CuPt-ordered Ga2AsSb [R3m]
functional: PET-OMat-S (machine-learned potential)
cell volume (hexagonal axes): 322.9 Å³
number of atoms in the cell: 12
volume per atom: 26.91 Å³

W2TaMo3 [P4mm]
functional: EAM (force field)
cell volume (Z = 1): 96.60 Å³

GaAl6NAs6 [Cm]
functional: MACE-MPA-0 (machine-learned potential)
cell volume (28 atoms): 594.9 Å³

ordered In0.5Al0.5P0.5As0.5 [Pmm2, no. 25]
functional: PET-OMat-S (machine-learned potential)
cell volume: 99.30 Å³
number of atoms in the cell: 4

LaInSe2 [R3m]
functional: r²SCAN
cell volume (hexagonal axes, 12 atoms): 387.4 Å³

TaPd2 [I4/mmm, no. 139]
functional: MACE-MPA-0 (machine-learned potential)
cell volume: 96.86 Å³
number of atoms in the cell: 6
volume per atom: 16.14 Å³

RhCuZn4 [C2/m, no. 12]
functional: r2SCAN+SOC
cell volume: 158.5 Å³
number of formula units Z: 2
volume per atom: 13.21 Å³

Sc3TlC [Pm-3m, no. 221]
functional: DFT-LDA
cell volume (Z = 1): 87.98 Å³

ZnHfF6 [R-3, no. 148]
functional: r²SCAN
cell volume (hexagonal axes, Z = 3): 347.3 Å³

LiRb2TeF [P4/mmm, no. 123]
functional: r²SCAN
cell volume (Z = 1): 144.9 Å³

CoNiCuAl3 [P3m1, no. 156]
functional: r²SCAN
cell volume: 71.66 Å³
number of formula units Z: 1

Ba5Ga5Sn [P-6m2]
functional: r²SCAN
cell volume (Z = 1): 345.1 Å³

Rb2PtI5 [Cmmm]
functional: r2SCAN+rVV10
cell volume (Z = 2): 671.4 Å³

CrO2 [I4/m]
functional: r²SCAN
cell volume: 277.4 Å³
number of formula units Z: 8

BaSrNH [Cm]
functional: GGA-PBEsol
cell volume: 488.9 Å³
number of formula units Z: 6

BaMnAs2 [Amm2, no. 38]
functional: r²SCAN
cell volume (32 atoms): 837.1 Å³

SrNi2Ga2 [I4/mmm, no. 139]
functional: HISS
remark: doubtful: it relaxed to a cell whose proportions differ from the given one's by over 8%
cell volume (Z = 2): 183.9 Å³

CoC4 [P-3m1, no. 164]
functional: r2SCAN+rVV10
cell volume (Z = 16): 723.2 Å³

ZnNiB [Pmn21, no. 31]
functional: SevenNet-l3i5 (machine-learned potential)
cell volume: 65.43 Å³
number of formula units Z: 2

Ca3ScPd4 [Pmmm, no. 47]
functional: r²SCAN
cell volume (16 atoms): 331.2 Å³
volume per atom: 20.70 Å³

MgHgZn2Te4 [Ama2]
functional: r²SCAN
cell volume: 1008 Å³
number of formula units Z: 4

In4NPBi2 [P3m1, no. 156]
functional: PET-MAD-S 1.6 (machine-learned potential)
remark: doubtful: this method may have relaxed the cell to another structure than the given one
cell volume: 222.5 Å³
number of atoms in the cell: 8
volume per atom: 27.81 Å³

NaSb [F-43m, no. 216]
functional: GGA-PBE
cell volume: 341.4 Å³
number of atoms in the cell: 8
volume per atom: 42.68 Å³

Fr3ScF6 [I4/m]
functional: r2SCAN+SOC
cell volume: 461.5 Å³
number of formula units Z: 2

Cu2HgSiTe4 [I-4]
functional: PET-MAD-S 1.6 (machine-learned potential)
cell volume (Z = 2): 451.1 Å³

ordered Ag2Se0.5S0.5 [Amm2, no. 38]
functional: HSE
cell volume (12 atoms): 281.4 Å³

InB3P3Sb [R3m]
functional: GGA-PBEsol
cell volume (hexagonal axes): 385.0 Å³
number of atoms in the cell: 24

CrPt2Ni [I-4m2, no. 119]
functional: r²SCAN
remark: doubtful
cell volume: 109.9 Å³
number of formula units Z: 2

BaPbRuGe2 [I4mm, no. 107]
functional: HSE
cell volume (Z = 2): 236.2 Å³

PuBi [Fm-3m]
functional: GGA-PBEsol
remark: not the ground state
cell volume (8 atoms): 250.4 Å³

CoWO3(SeO4) [P21, no. 4]
functional: r2SCAN+U+rVV10
cell volume: 272.2 Å³
number of atoms in the cell: 20

Ta3CSe3 [R-3, no. 148]
functional: vdW-DF3-opt2
cell volume (hexagonal axes, 42 atoms): 768.4 Å³